First-principles data

## monoclinic sodium hydroxide
r2SCAN+D4 results
unit cell volume: 61.03 Å³
number of formula units Z: 2

## cubic As1 La2 P1 [Fd-3m]
PET-OMat-S (machine-learned potential) results
cell volume V: 1836 Å³
number of formula units Z: 16

## TlCuTiSe3 [Cmcm]
HSE06 hybrid DFT results
volume of the conventional unit cell: 542.6 Å³
number of atoms in the cell: 24

## tetragonal Ag2 Hg1 Se4 Sn1 [I-4]
optB86b-vdW results
cell volume (Z = 2): 452.5 Å³

## triclinic Ga1 In1 S3 Te1 Zn1 [P1]
MACE-MPA-0 (machine-learned potential) results
unit cell volume (7 atoms): 182.2 Å³

## bcc copper
PET-OMat-S (machine-learned potential) results
unit cell volume (2 atoms): 23.68 Å³

## cubic nickel mononitride (NiN) [F-43m]
BEEF-vdW results
cell volume V: 82.58 Å³
number of formula units Z: 4

## orthorhombic Cl1 Co1 S1 [Pmmn]
r2SCAN+rVV10 results
unit cell volume (Z = 2): 105.8 Å³

## Sc12Ni6Ge [Im-3]
r2SCAN meta-GGA results
conventional cell volume (38 atoms): 715.2 Å³

## orthorhombic Ge1 Hf3 N1 [Cmcm]
r2SCAN meta-GGA results
unit cell volume: 322.4 Å³
number of formula units Z: 4

## trigonal Cr1 La1 N2 [P3121]
r2SCAN meta-GGA results
cell volume (Z = 3): 173.4 Å³

## monoclinic Bi1 Br1 Mg1 S2 [C2/m]
r2SCAN meta-GGA results
volume of the conventional unit cell: 481.6 Å³
number of atoms in the cell: 20

## monoclinic Cd1 Ir3 Sr6 Zn2 [Cm]
HSE06 hybrid DFT results
volume of the unit cell (24 atoms): 821.5 Å³

## hexagonal Ga3 Hf3 Nb2 [P63/mcm]
r2SCAN meta-GGA results
volume of the conventional unit cell (Z = 2): 293.8 Å³

## GeH [P-3m1]
DFT-LDA results
unit cell volume (4 atoms): 63.50 Å³

## orthorhombic Al1 Mg2 Y1 [Cmcm]
GGA-PBE results
unit cell volume (Z = 4): 374.6 Å³
volume per atom: 23.41 Å³